Calculated properties

At the HSE06+D3 level, Sb4S3Se2Te (space group P3m1) (+1.5% uniaxial strain along [1-100]) shows a computed band gap of 0.65 eV.

At the HSE06 level, rhombohedral Pb₂TlNaCl₆ (space group R3, no. 146) shows a computed band gap of 4.17 eV.

According to HSE06, ScVSbO6 (space group C2/c) has a computed band gap of 2.68 eV.

According to r2SCAN, tetragonal ordered MgS₀.₅Te₀.₅ (space group I-42d, no. 122) has a computed band gap of 3.12 eV.

According to rMS-RPBEl, CrPd3 (space group I4/mmm) has a computed band gap of 0.00 eV.

According to RS-DDH, trigonal K₂CaSe₂ (space group P-3m1, no. 164) ((10-10) in-plane biaxial strain of +1.6%, no out-of-plane cell relaxation) has a computed band gap of 3.33 eV.

At the evGW0@PBEsol level, tetragonal Bi₃Mg₄K₂Cs₂Sb (space group I4mm, no. 107) shows a computed band gap of 1.03 eV.

At the DSH level, AlN (space group F-43m) (+3% biaxial strain in the (001) plane) shows a computed band gap of 5.05 eV. When unstrained AlN (zinc blende, F-43m) is measured, the band gap is 5.34 eV (indirect).

At the HSE06 level, O-form P₂O₅ shows a computed band gap of 7.63 eV. Measurements on P2O5 (amorphous) find an optical gap of 8.6 eV (UV absorption edge).

According to HISS, the (110) surface of Hf3ZrCo2 (space group Pmc21) (3.8 Å film) has a computed band gap of 0.00 eV.

According to HSE06, Zn2Si (space group Fm-3m) has a computed band gap of 0.00 eV.

According to HSE06, tetragonal Rh₃MnCa₂As₄ (space group P-4m2, no. 115) has a computed band gap of 0.00 eV.

At the HSE06 level, orthorhombic HfGd₂O₅ (space group Pnma, no. 62) shows a computed band gap of 5.43 eV.

At the HISS level, orthorhombic Ag₃Ni₅ (space group Cmmm, no. 65) shows a computed band gap of 0.00 eV.

At the HSE06 level, monoclinic MoCaLiO₄Cl (space group P2₁/m, no. 11) shows a computed band gap of 5.63 eV.

At the r²SCAN+rVV10 level, tetragonal SnSr₄S₅ (space group I4, no. 79) shows a computed band gap of 2.13 eV.

According to HSE06, monoclinic DyNd₂Na₃Te₆ (space group C2/m, no. 12) (remark: 4f levels left out) has a computed band gap of 1.72 eV.

At the HSE06 level, VInO₄-V shows a computed band gap of 3.13 eV.

At the LDA level, monoclinic CrHf₂Si₂ (space group C2/m, no. 12) (ferromagnetically ordered) shows a computed band gap of 0.00 eV.

According to HSE06, orthorhombic NiTeS (space group Pmn2₁, no. 31) has a computed band gap of 0.75 eV.

According to r²SCANh, monoclinic ordered Ga₀.₅Al₀.₃₇₅In₀.₁₂₅As₀.₇₅Sb₀.₂₅ (space group Cm, no. 8) has a computed band gap of 1.07 eV.

According to r2SCAN, tetragonal GaPt₄Pd₄ (space group I4/mmm, no. 139) has a computed band gap of 0.00 eV.

At the HSE06 level, SiO2 (space group Imma) shows a computed band gap of 7.17 eV. As measured, SiO2 (amorphous, fused silica) has a band gap of 8.9 eV.

At the HSE06 level, trigonal SrGe₄O₉ (space group P321, no. 150) shows a computed band gap of 5.21 eV.